## rhombohedral Cd1 Ga4 Sb4 Se1 [R3m], V<sub>Sb</sub>, site 3a at 0 0 0.95, in the growth that favours it most
r2SCAN+rVV10 with HSE06 band edges results
remark: further charges may be stable
formation energy at the VBM for charge state -3: 4.16 eV

## monoclinic Cl6 Mn1 Ra2 [P2<sub>1</sub>/c]
r2SCAN+U+rVV10 results
upper limit of the phonon spectrum: 261 cm⁻¹
highest Γ-point LO phonon wavenumber: 261 cm⁻¹
phonon band center: 132 cm⁻¹
Debye temperature θ<sub>D</sub> from the average phonon frequency: 254 K
max. phononic bandgap width: 11 cm⁻¹
zero-point vibrational energy (ZPVE): 24.6 meV per atom

## KAgCrBr6 [P312]
r2SCAN+U+rVV10 results
J<sub>s</sub>: 0.084 T
spin polarisation at the Fermi level: 100 %

## trigonal Am1 K2 O8 Rb1 V2 [P-3m1]
r²SCAN results
mean Bader effective charge Q<sub>B</sub> of Rb: 0.89 e
mean Bader effective charge Q<sub>B</sub> of K: 0.86 e
mean Bader effective charge Q<sub>B</sub> of Am: 2.17 e
mean Bader effective charge Q<sub>B</sub> of V: 2.23 e
mean Bader effective charge Q<sub>B</sub> of O: -1.16 e

## tetragonal B1 Be2 N4 P1 [I-4]
r²SCAN results
mean atomic volume: 7.2 Å^3/atom

## rhombohedral Ge1 N3 Sr3 [R-3]
HSE06 results
net magnetic moment μ: 0.00 μB per atom

## monoclinic Au1 In1 Te4 [C2/m], +3% biaxial strain in the (001) plane
r²SCAN results
remark: doubtful: the cell's symmetry or starting geometry may have kept it from a lower structure; without LO-TO splitting
highest Γ-point phonon frequency: 142 cm⁻¹

## orthorhombic Ta1 W2 [Cmcm]
r²SCAN results
absorption cross section per unit volume of a small sphere in water from 400 to 700 nm: 12 μm²/μm³
absorption cross section per unit volume of a small sphere in water from 700 to 1350 nm: 4.4 μm²/μm³

## rhombohedral indium triphosphide (InP<sub>3</sub>) [R-3m], hole carriers
r2SCAN with spin–orbit coupling results
remark: The undoped crystal's own electrons and holes change the coefficient by 10 μV/K or more up to 10²¹ per cm³ at 300 K, up to 10²¹ at 600 K and up to 10²¹ at 900 K, and the second set's often at heavier doping and lower temperature too. Those values hang on the overlap, and on giving electrons and holes the same relaxation time. r2SCAN can close a real gap. HSE06 gives these bands no gap
maximum power factor per unit relaxation time (PF/τ) at room temperature: 6.0 ×10¹⁰ W/(m K² s)
maximum power factor per unit relaxation time (PF/τ) at 600 K: 17 ×10¹⁰ W/(m K² s)
maximum power factor per unit relaxation time (PF/τ) at 900 K: 27 ×10¹⁰ W/(m K² s)

## tetragonal Se1 Ta2 [P4/nmm]
r2SCAN+rVV10 results
spectral extent of optical hyperbolicity: 0.00 eV
absorptive part ε<sub>2</sub> of the interband dielectric function averaged from 800 to 2500 nm: 37

## orthorhombic B1 O4 Sc1 Sr1 [Pnma]
HSE06 results
mean atomic volume: 12.5 Å^3/atom

## monoclinic Br6 K2 Mg1 V1 [P2<sub>1</sub>/c]
r2SCAN+U+rVV10 results
net magnetic moment μ: 0.30 μB per atom

## La2Pd2Cu [C2/m]
r²SCAN results
bare intraband plasma frequency ħω_p: 2.99 eV
smallest principal value of unscreened ħω_p: 2.29 eV
energy of the lowest plasmon mode: 10.10 eV
plasmonic quality factor −ε<sub>1</sub>/ε<sub>2</sub> at 633 nm: 0.15
solar absorptance of an opaque sample: 43 %
visible light transmittance of a 10 nm film: 34 %

## monoclinic Au2 Bi1 Ca1 Sb1 [P2<sub>1</sub>/m]
r2SCAN+rVV10 results
CIELAB lightness L*: 79
CIELAB a*: -1
color parameter b*: 1
chroma C*: 2

## amorphous Zn<sub>0.48</sub>Mg<sub>0.3</sub>In<sub>0.12</sub>Ga<sub>0.1</sub>O<sub>x</sub>
r2SCAN+rVV10 results
remark: a learned potential made the glass; this method failed its lab check; its conductivities tend to be low
Allen-Feldman thermal conductivity at room temperature: 0.820 W/m-K
thermal diffusivity at room temperature: 0.309 mm²/s

## tetragonal B1 Ca1 Pd3 [P4mm]
AM05 results
mean atomic volume: 15.2 Å^3/atom

## tetragonal Hf3 Mg1 Ru4 [P4/mmm]
r²SCAN results
CIELAB lightness L*: 74
CIELAB a*: 2
color parameter b*: 3
chroma C*: 3

## tetragonal gadolinium orthovanadate (GdVO<sub>4</sub>) [I4<sub>1</sub>/amd]
PBEsol+SOC results
maximum local spin moment: 6.742 μB
max. abs. orbital moment on a single atom: 0.013 μB

## hexagonal Se1 Zr2 [P6<sub>3</sub>/mmc]
PBEsol results
remark: without LO-TO splitting
highest Γ-point phonon frequency: 248 cm⁻¹

## triclinic C2 Cs1 N7 O6 [P-1]
r²SCAN results
DOS effective mass m<sub>d</sub>* of the conduction band: 11 m_0
CB effective density of states at room temperature: 8.9e+20 cm⁻³
splitting between the lowest and second-lowest conduction bands: 0.01 eV
m<sub>h</sub>: 29 m_0
valence-band density-of-states effective mass: 15 m_0
effective DOS N<sub>v</sub> (T = 300 K): 1.5e+21 cm⁻³

## monoclinic Ag1 Hg1 P1 S4 [Pc]
r²SCAN results
C11: 68.8 GPa
C12: 16.2 GPa
C13: 23.9 GPa
C22: 46.2 GPa
C23: 28.3 GPa
C33: 68.9 GPa

## cubic Al1 Co1 Fe1 Ge1 [F-43m]
r²SCAN results
modulus of elasticity in shear: 108 GPa
modulus of elasticity: 268 GPa
Poisson ratio (ν): 0.24
D<sub>calc</sub>: 7.72 g/cc
bulk modulus: 171 GPa
elastic anisotropy (universal index): 0.15

## amorphous HfSiO<sub>x</sub> (Hf:Si = 55:45)
r2SCAN+rVV10 results
remark: a learned potential made the glass
mean Born effective charge of hafnium: 4.64 e
mean Born effective charge of oxygen: -2.06 e
mean Born effective charge of silicon: 3.45 e

## TiIn2 [Cmmm]
r²SCAN results
CIELAB lightness L*: 77
CIELAB a*: 2
color parameter b*: 1
chroma C*: 2

## Ga4NP2As [P-4m2], neutral As vacancy, 32-atom cell
r²SCAN results
average nearest-neighbor outward relaxation at the defect site: -0.164 Å
maximum host-atom displacement: 0.177 Å

## trigonal Br6 Hg1 Np1 Sn1 [P312]
r2SCAN+rVV10 results
Sn 5s-band center vs. VBM (occupied states): -5.69 eV
tin 5p occupation number per atom: 1.4
bromine 4p occupation number per atom: 5.3
Br 4p-band center vs. VBM (occupied states): -3.14 eV

## hexagonal C2 Cr3 N1 [P-62m], (21-31) surface, no spin
r²SCAN results
surface energy per unit area: 3.44 J m⁻²

## trigonal ordered BaHg<sub>0.5</sub>Cd<sub>0.5</sub>Pb [P3m1]
r²SCAN results
Cd–Pb nearest-neighbor distance: 3.04 Å
Hg–Pb nearest-neighbor distance: 3.04 Å
Ba–Pb nearest-neighbor distance: 3.52 Å
Ba–Hg nearest-neighbor distance: 3.53 Å

## tetragonal Mg1 Ni2 P2 [I4/mmm]
r²SCAN results
bare intraband plasma frequency ħω_p: 5.05 eV
smallest principal value of unscreened ħω_p: 4.69 eV
energy of the lowest plasmon mode: 19.41 eV
solar absorptance of an opaque sample: 49 %
visible light transmittance of a 10 nm film: 42 %
spectral extent of optical hyperbolicity: 0.00 eV

## monoclinic Br12 Sn5 Sr1 [C2/m]
r2SCAN+rVV10 results
mean atomic volume: 34.2 Å^3/atom

## cubic Mn7 Pd1 [Fm-3m], -1% biaxial strain in the (001) plane
r²SCAN results
remark: doubtful
N(E) within ~0.2 eV of E<sub>F</sub>: 0.838 states/eV per atom
strain energy E<sub>s</sub>: -0.567 meV per atom
mean in-plane stress (negative in compression): 0.294 GPa

## rhombohedral In1 Rh3 S2 Sn1 [R-3m]
r²SCAN results
electron band mass: 1.10 m_0